Calculated properties

DFT (r2SCAN) run on PdMgLiSb [F-43m] (remark: metallic, and in good metals electrons carry most of the heat) finished: Pugh's ratio B/G = 3.38, longitudinal sound velocity v_L = 4.20 km/s, sound velocity v_T (shear mode) = 1.94 km/s, average sound velocity = 2.18 km/s, Debye characteristic temperature = 252 K, minimum lattice thermal conductivity = 0.67 W/mK
DFT (r2SCAN) run on Mg2MnRhAs2 [Ibam] finished: largest sphere-integrated spin magnetic moment = 3.62 μB
DFT (r2SCAN) run on Rh3Zr2Mg [P4/mmm] finished: DOS at the Fermi level = 0.52 per eV per atom
r2SCAN+U+rVV10 run on IrFeBr6 [C2], temperature: 300 finished: r2SCAN+U BTE 4ph share of heat-carrying phonon scattering at T = 300 K = 8.0 %, MFP above which phonons contribute half of κ_L at 300 K from the Boltzmann transport equation with r²SCAN+U = 31.7 nm
r2SCAN+rVV10 shifted to the HSE06 gap run on Hg2IBr [I4mm] finished: computed blueshift of the absorption onset from the bandgap = 0.67 eV, photon energy at which the direct absorption coefficient reaches 10 μm⁻¹ = 3.04 eV, absorption coefficient at 589 nm from direct transitions = 0.00 per μm, ideal solar cell efficiency for a 0.5 μm thick absorber with direct absorption only = 3.1 %
r2SCAN with HSE06 band edges run on BaGeTeO6 [P-6c2], oxygen vacancy (VO), growth conditions giving the lowest defect formation energy (remark: further charges may be stable) finished: formation energy at the VBM for charge state +2 = -2.98 eV, formation energy at the VBM for charge state +1 = -0.82 eV, formation energy at the VBM for charge state 0 = 1.51 eV
r2SCAN with HSE06 band edges run on Sr2NdTaO6 [P21/c], Mg on Nd's site finished: number of unpaired non-4f electrons (q = +1) = 0.00, number of unpaired non-4f electrons (q = 0) = 1, number of unpaired non-4f electrons (q = -1) = 0.00
TPSS run on pyrite-type palladium disulfide [Pa-3] finished: DOS near E_F (about ±0.4 eV) = 0.594 states/eV per atom
r2SCAN+rVV10 run on C4H16N10O6S [P-1] finished: E above hull = 86 meV per atom, cohesion energy = 4.23 eV per atom, calculated density = 1.73 g/cc
r2SCAN+D4 run on BiGeTe3 [P-31m] finished: ΔE_f = -0.19 eV per atom
DFT (r2SCAN) run on Pd3Sr3Sb [Cmcm] finished: computed VBM–CBM gap = 0.00 eV
DFT (r2SCAN) run on TaNb2W [P2/m] finished: unscreened Drude ħω_p = 7.51 eV, minimum unscreened plasma energy over polarizations = 7.08 eV, lowest plasmon energy ħω_pl = 10.35 eV, localised surface plasmon Q factor (−ε_1/ε_2) for 633 nm light = 0.06, fraction of incident sunlight absorbed by an opaque specimen = 33 %, VLT (10 nm film) = 21 %
DFT (r2SCAN) run on BeTlCsF4 [P2_1/m] finished: bandgap (r2SCAN, SOC not included) = 4.60 eV
DFT (r2SCAN) run on Ga2Rh2Ge [P-3m1] finished: position of the reflectivity dip = 420 nm, reflectivity at the dip wavelength = 43 %
r2SCAN with HSE06 band edges run on BiBaBS4 [C2/m], fluorine substitutional on sulfur (FS), 8j site at (0.14, 0.25, 0.57), most favorable growth conditions for the defect finished: formation energy at the VBM for charge state +1 = -1.29 eV, formation energy at the VBM for charge state -1 = 3.54 eV
DFT (r2SCAN) run on ZnSrOTe [P6_3mc] finished: Pugh's ratio B/G = 1.91, longitudinal sound velocity v_L = 4.09 km/s, sound velocity v_T (shear mode) = 2.27 km/s, average sound velocity = 2.53 km/s, Debye characteristic temperature = 263 K, minimum lattice thermal conductivity = 0.59 W/mK